{"compound": "barium manganese arsenide", "space_group": "I4/mmm", "system": "T = 600 K", "method": "r2SCAN meta-GGA", "lattice thermal conductivity [W/(m K)]": 1.8, "isotopically pure lattice thermal conductivity [W/(m K)]": 1.8, "lattice thermal conductivity in 100 nm grains [W/(m K)]": 1.5, "lattice thermal diffusivity [mm²/s]": 1.0, "isochoric heat capacity [MJ/(m³ K)]": 1.75, "heat capacity weighted anharmonic linewidth percent of frequency": 2.8}
{"compound": "ordered Cd₀.₅Zn₀.₅O", "space_group": "Pna2₁", "system": "T = 300 K", "method": "r2SCAN meta-GGA", "lattice thermal conductivity (a) [W/(m K)]": 7.7, "lattice thermal conductivity (b) [W/(m K)]": 8.2, "lattice thermal conductivity (c) [W/(m K)]": 10}
{"compound": "Ca₂CdAs₂", "space_group": "Cmc2₁", "system": "T = 600 K", "method": "r2SCAN+rVV10", "lattice thermal conductivity [W/(m K)]": 1.1, "isotopically pure lattice thermal conductivity [W/(m K)]": 1.1, "lattice thermal conductivity in 100 nm grains [W/(m K)]": 0.87, "lattice thermal diffusivity [mm²/s]": 0.65, "isochoric heat capacity [MJ/(m³ K)]": 1.63, "heat capacity weighted anharmonic linewidth percent of frequency": 4.9}
{"compound": "Sr₃CoN₃", "space_group": "P6₃/m", "system": "T = 300 K", "method": "r2SCAN meta-GGA", "lattice thermal conductivity (a) [W/(m K)]": 4.6, "lattice thermal conductivity (b) [W/(m K)]": 4.6, "lattice thermal conductivity (c) [W/(m K)]": 7.7}
{"compound": "Sr₃FeRhO₆", "space_group": "R3̄c", "system": "T = 600 K", "method": "r2SCAN+U", "lattice thermal conductivity [W/(m K)]": 3.0, "isotopically pure lattice thermal conductivity [W/(m K)]": 3.0, "lattice thermal conductivity in 100 nm grains [W/(m K)]": 2.6, "lattice thermal diffusivity [mm²/s]": 1.0, "isochoric heat capacity [MJ/(m³ K)]": 2.96, "heat capacity weighted anharmonic linewidth percent of frequency": 4.8}
{"compound": "CuPt-ordered InGaAs2", "space_group": "R3m", "system": "at 600 K", "method": "r2SCAN+rVV10", "lattice thermal conductivity (a) [W/(m K)]": 8.7, "lattice thermal conductivity (b) [W/(m K)]": 8.7, "lattice thermal conductivity (c) [W/(m K)]": 7.7}
{"compound": "SrAg₂O₄", "space_group": "I4₁/a", "system": "T = 600 K", "method": "r2SCAN meta-GGA", "lattice thermal conductivity (a) [W/(m K)]": 6.1, "lattice thermal conductivity (b) [W/(m K)]": 6.1, "lattice thermal conductivity (c) [W/(m K)]": 7.6}
{"compound": "Nb4AlC3", "space_group": "P63/mmc", "system": "at 600 K", "method": "r2SCAN meta-GGA", "remark": "metallic, and in good metals electrons carry most of the heat; by r2SCAN, their part is 17 W/(m K) at 300 K; the lattice part leaves out scattering by electrons, so may be too high", "lattice thermal conductivity [W/(m K)]": 21, "isotopically pure lattice thermal conductivity [W/(m K)]": 21, "lattice thermal conductivity in 100 nm grains [W/(m K)]": 14, "lattice thermal diffusivity [mm²/s]": 6.9, "isochoric heat capacity [MJ/(m³ K)]": 2.96, "heat capacity weighted anharmonic linewidth percent of frequency": 0.51}
{"compound": "YSc2N3", "space_group": "Immm", "system": "at 300 K", "method": "r2SCAN meta-GGA", "lattice thermal conductivity (a) [W/(m K)]": 13, "lattice thermal conductivity (b) [W/(m K)]": 11, "lattice thermal conductivity (c) [W/(m K)]": 9.5}
{"compound": "MnGa₂AlS₆", "space_group": "C2/c", "system": "T = 300 K", "method": "r2SCAN meta-GGA", "lattice thermal conductivity (a) [W/(m K)]": 4.3, "lattice thermal conductivity (b) [W/(m K)]": 4.6, "lattice thermal conductivity (c) [W/(m K)]": 5.1}
{"compound": "NiGaF₆", "space_group": "R3̄", "system": "T = 600 K", "method": "r2SCAN+U", "lattice thermal conductivity [W/(m K)]": 5.3, "isotopically pure lattice thermal conductivity [W/(m K)]": 5.3, "lattice thermal conductivity in 100 nm grains [W/(m K)]": 4.5, "lattice thermal diffusivity [mm²/s]": 1.5, "isochoric heat capacity [MJ/(m³ K)]": 3.45, "heat capacity weighted anharmonic linewidth percent of frequency": 5.0}
{"compound": "BaV(PO4)2", "space_group": "C2/m", "system": "at 600 K", "method": "r2SCAN+U", "lattice thermal conductivity [W/(m K)]": 1.6, "isotopically pure lattice thermal conductivity [W/(m K)]": 1.6, "lattice thermal conductivity in 100 nm grains [W/(m K)]": 1.5, "lattice thermal diffusivity [mm²/s]": 0.59, "isochoric heat capacity [MJ/(m³ K)]": 2.65, "heat capacity weighted anharmonic linewidth percent of frequency": 7.0}
{"compound": "SbSiTe₃", "space_group": "R3̄", "system": "T = 600 K", "method": "r2SCAN+rVV10", "lattice thermal conductivity (a) [W/(m K)]": 1.4, "lattice thermal conductivity (b) [W/(m K)]": 1.4, "lattice thermal conductivity (c) [W/(m K)]": 0.40}
{"compound": "GdLu₃S₆", "space_group": "P2₁/m", "system": "T = 600 K", "method": "r2SCAN meta-GGA", "lattice thermal conductivity (a) [W/(m K)]": 1.2, "lattice thermal conductivity (b) [W/(m K)]": 2.1, "lattice thermal conductivity (c) [W/(m K)]": 1.6}
{"compound": "Tl₂MnSnTe₄", "space_group": "I4̄2m", "system": "T = 300 K", "method": "r2SCAN+rVV10", "lattice thermal conductivity (a) [W/(m K)]": 0.28, "lattice thermal conductivity (b) [W/(m K)]": 0.28, "lattice thermal conductivity (c) [W/(m K)]": 0.66}
{"compound": "SrAl₂Te₂Se₂", "space_group": "Cccm", "system": "T = 300 K", "method": "r2SCAN+rVV10", "lattice thermal conductivity (a) [W/(m K)]": 1.9, "lattice thermal conductivity (b) [W/(m K)]": 0.85, "lattice thermal conductivity (c) [W/(m K)]": 0.81}